DFT results

Within DFT (PBEsol), monoclinic KSScSe [C2/m] is found to have a unit cell volume (Z = 4) of 380.3 Å³.